compound; symmetry; theory; net moment [μB/atom]
Mn2Pd8Si (manganese palladium silicide); Immm, No. 71; r2SCAN; 0.0